C₈HCsN₄O₂ (space group P1̄, #2) by r2SCAN+SOC -> Seebeck coefficient S (undoped, DOS scattering, 900 K) 970 μV/K
Sr₂ZnPN (space group P2₁/m, #11) by r2SCAN+SOC -> Seebeck coefficient S (undoped, DOS scattering, 600 K) 855 μV/K, Seebeck coefficient S (undoped, DOS scattering, 900 K) 586 μV/K
kesterite AgCuZnSnSe₄ by r2SCAN+SOC (remark: The undoped crystal's own electrons and holes change the coefficient by 10 μV/K or more up to 10¹⁸ per cm³ at 300 K, up to 10¹⁹ at 600 K and up to 10²⁰ at 900 K, and the second set's often at heavier doping and lower temperature too. Those values, of which some even have their sign reversed, hang on the gap, and on giving electrons and holes the same relaxation time. r2SCAN usually makes a gap too narrow. HSE06 gives these bands a gap of 0.75 eV) -> Seebeck coefficient S (undoped, DOS scattering, 300 K) -138 μV/K, Seebeck coefficient S (undoped, DOS scattering, 600 K) -70 μV/K, Seebeck coefficient S (undoped, DOS scattering, 900 K) -48 μV/K
InSnTe (space group R-3m) by HSE06+SOC -> Seebeck coefficient S (undoped, DOS scattering, 300 K) -330 μV/K, Seebeck coefficient S (undoped, DOS scattering, 600 K) -185 μV/K, Seebeck coefficient S (undoped, DOS scattering, 900 K) -136 μV/K
RbSb₂Se₄ (space group P1̄, #2) by r2SCAN+SOC (remark: The undoped crystal's own electrons and holes change the coefficient by 10 μV/K or more up to 10¹⁸ per cm³ at 900 K, and the second set's often at heavier doping and lower temperature too. Those values hang on the gap, and on giving electrons and holes the same relaxation time. r2SCAN usually makes a gap too narrow. HSE06 gives these bands a gap of 1.56 eV) -> Seebeck coefficient S (undoped, DOS scattering, 600 K) 56 μV/K
Sr₂Pt₃O₈ (space group C2/m, #12) by r2SCAN+SOC (remark: The undoped crystal's own electrons and holes change the coefficient by 10 μV/K or more up to 10¹⁸ per cm³ at 900 K, and the second set's often at heavier doping and lower temperature too. Those values hang on the gap, and on giving electrons and holes the same relaxation time. r2SCAN usually makes a gap too narrow. HSE06 gives these bands a gap of 2.90 eV) -> Seebeck coefficient S (undoped, DOS scattering, 900 K) -216 μV/K
BaCuSb (space group P6₃/mmc, #194) by r2SCAN+SOC (remark: The undoped crystal's own electrons and holes change the coefficient by 10 μV/K or more up to 10²⁰ per cm³ at 300 K, up to 10²⁰ at 600 K and up to 10²⁰ at 900 K, and the second set's often at heavier doping and lower temperature too. Those values, of which some even have their sign reversed, hang on the overlap, and on giving electrons and holes the same relaxation time. r2SCAN can close a real gap. HSE06 gives these bands no gap) -> Seebeck coefficient S (undoped, DOS scattering, 300 K) 56 μV/K, Seebeck coefficient S (undoped, DOS scattering, 600 K) 66 μV/K, Seebeck coefficient S (undoped, DOS scattering, 900 K) 63 μV/K
RbBiS2 (space group R-3m) by HSE06+SOC -> Seebeck coefficient S (undoped, DOS scattering, 900 K) -780 μV/K
LaInSe2 (space group Amm2) by HSE06+SOC -> Seebeck coefficient S (undoped, DOS scattering, 300 K) 456 μV/K, Seebeck coefficient S (undoped, DOS scattering, 600 K) 252 μV/K, Seebeck coefficient S (undoped, DOS scattering, 900 K) 175 μV/K
ScSnSe₃ (space group Cmc2₁, #36) by r2SCAN+SOC (remark: The undoped crystal's own electrons and holes change the coefficient by 10 μV/K or more up to 10²¹ per cm³ at 300 K, up to 10²¹ at 600 K and up to 10²¹ at 900 K, and the second set's often at heavier doping and lower temperature too. Those values, of which some even have their sign reversed, hang on the overlap, and on giving electrons and holes the same relaxation time. r2SCAN can close a real gap. HSE06 gives these bands no gap) -> Seebeck coefficient S (undoped, DOS scattering, 300 K) -1 μV/K, Seebeck coefficient S (undoped, DOS scattering, 600 K) -2 μV/K, Seebeck coefficient S (undoped, DOS scattering, 900 K) -5 μV/K
KMgSb (space group P4/nmm, #129) by r2SCAN+SOC -> Seebeck coefficient S (undoped, DOS scattering, 900 K) -751 μV/K
CuCdGaS₃ (space group Cm, #8) by HSE06+SOC -> Seebeck coefficient S (undoped, DOS scattering, 900 K) -774 μV/K
Cu₂CdGeTe₃Se (space group Cm, #8) by r2SCAN+SOC (remark: The undoped crystal's own electrons and holes change the coefficient by 10 μV/K or more up to 10¹⁹ per cm³ at 300 K, up to 10²⁰ at 600 K and up to 10²⁰ at 900 K, and the second set's often at heavier doping and lower temperature too. Those values, of which some even have their sign reversed, hang on the gap, and on giving electrons and holes the same relaxation time. r2SCAN usually makes a gap too narrow. HSE06 gives these bands a gap of 0.52 eV) -> Seebeck coefficient S (undoped, DOS scattering, 300 K) -101 μV/K, Seebeck coefficient S (undoped, DOS scattering, 600 K) -94 μV/K, Seebeck coefficient S (undoped, DOS scattering, 900 K) -78 μV/K
costibite CoSbS (space group Pmn21) by r2SCAN+SOC (remark: The undoped crystal's own electrons and holes change the coefficient by 10 μV/K or more up to 10²⁰ per cm³ at 300 K, up to 10²⁰ at 600 K and up to 10²⁰ at 900 K, and the second set's often at heavier doping and lower temperature too. Those values, of which some even have their sign reversed, hang on the overlap, and on giving electrons and holes the same relaxation time. r2SCAN can close a real gap. HSE06 gives these bands a gap of 0.58 eV) -> Seebeck coefficient S (undoped, DOS scattering, 300 K) 54 μV/K, Seebeck coefficient S (undoped, DOS scattering, 600 K) 51 μV/K, Seebeck coefficient S (undoped, DOS scattering, 900 K) 47 μV/K
BaErCuS3 (space group Cmcm) by r2SCAN+SOC -> Seebeck coefficient S (undoped, DOS scattering, 900 K) -735 μV/K
Ta3Sb (space group Pm-3n) by r2SCAN+SOC (remark: The undoped crystal's own electrons and holes change the coefficient by 10 μV/K or more up to 10²¹ per cm³ at 300 K, up to 10²¹ at 600 K and up to 10²¹ at 900 K, and the second set's often at heavier doping and lower temperature too. Those values hang on the overlap, and on giving electrons and holes the same relaxation time. HSE06 gives these bands no gap) -> Seebeck coefficient S (undoped, DOS scattering, 300 K) -16 μV/K, Seebeck coefficient S (undoped, DOS scattering, 600 K) -30 μV/K, Seebeck coefficient S (undoped, DOS scattering, 900 K) -42 μV/K